Simulation summary

Calculations on NTiV in P4/nmm, No. 129 with DFT-r2SCAN yield a unit cell volume (6 atoms) of 65.87 Å³ and a volume per atom of 10.98 Å³.
With r2SCAN+U, we obtain for O2V in Pnma, No. 62 a unit cell volume of 182.4 Å³, a number of formula units Z of 4 and a volume per atom of 15.20 Å³.
With DFT-r2SCAN, we obtain for Bi16MnO56Ti15 in P-1, No. 2 a unit cell volume of 1121 Å³ and a number of formula units Z of 1.
Calculations on Sc3Se2Sn in Immm, No. 71 with DFT-r2SCAN yield a unit cell volume of 265.9 Å³, a number of atoms in the cell of 12 and a volume per atom of 22.16 Å³.
With DFT-r2SCAN, we obtain for ZrMn2Pt3Sb3 in C222 a unit cell volume of 750.6 Å³ and a number of formula units Z of 4.
Calculations on Al5CuNi2 in R3m, No. 160 with DFT-r2SCAN yield a unit cell volume (hexagonal axes) of 326.2 Å³, a number of atoms in the cell of 24 and a volume per atom of 13.59 Å³.
With optB86b-vdW, we obtain for Mg2In2SeS4 in P-3m1 a unit cell volume (Z = 1) of 208.3 Å³.
Calculations on CaCl3N3Sr3Zn2 in Cm, No. 8 with DFT-PBEsol yield a unit cell volume (Z = 2) of 455.4 Å³.
With MACE-MPA-0 (machine-learned potential), we obtain for Fe3Ni2Co3Ga2 in P4mm a unit cell volume of 119.4 Å³ and a number of atoms in the cell of 10.
Calculations on TiSnO4 in I-4m2 with DFT-r2SCAN yield a unit cell volume of 152.2 Å³, a number of atoms in the cell of 12 and a volume per atom of 12.68 Å³.
With DFT-PBEsol, we obtain for Co4Mn3Pb in I4/mmm, No. 139 a unit cell volume (Z = 2) of 197.3 Å³.
With DFT-HSE06, we obtain for HgO4W in Cmcm, No. 63 a unit cell volume of 323.5 Å³, a number of formula units Z of 4 and a volume per atom of 13.48 Å³.
Calculations on U3Ni3Bi4 in I-43d with DFT-PBEsol yield a unit cell volume of 848.4 Å³ and a number of formula units Z of 4.
Calculations on NbRh5 in P-62m, No. 189 with DFT-PBE yield a unit cell volume of 87.48 Å³ and a number of formula units Z of 1.
Calculations on AgAsK2 in Cmcm, No. 63 with DFT-r2SCAN yield a unit cell volume (Z = 4) of 475.8 Å³.
With DFT-r2SCAN, we obtain for CdGd4Ir in F-43m, No. 216 a unit cell volume of 2590 Å³ and a number of formula units Z of 16.
With DFT-r2SCAN, we obtain for In2N6Sc3Y in Amm2, No. 38 a unit cell volume of 297.6 Å³ and a number of formula units Z of 2.
Calculations on Ti2PTe2 in R-3m with HSE06+D3 yield a unit cell volume (hexagonal axes, Z = 3) of 299.4 Å³.
Calculations on Al14O33Sr12 in P1, No. 1 with DFT-r2SCAN yield a unit cell volume (59 atoms) of 940.5 Å³ and a volume per atom of 15.94 Å³.
Calculations on F4Rh3 in Cmmm, No. 65 with DFT-r2SCAN yield a unit cell volume (14 atoms) of 186.3 Å³.
Calculations on Ho2Co7B3 in P6/mmm with DFT-r2SCAN yield a unit cell volume of 273.1 Å³, a number of formula units Z of 2 and a volume per atom of 11.38 Å³.
Calculations on OSe2 in C2, No. 5 with rVV10 (remark: doubtful: it relaxed to a cell whose proportions differ from the given one's by over 8%) yield a unit cell volume (Z = 2) of 120.3 Å³ and a volume per atom of 20.04 Å³.
With PET-OMAD-S (machine-learned potential), we obtain for AgPt4 in I4/m, No. 87 a unit cell volume (Z = 2) of 152.6 Å³.
With DFT-r2SCAN, we obtain for AgCuHgSe4Si in I-4, No. 82 a unit cell volume of 385.0 Å³ and a number of atoms in the cell of 16.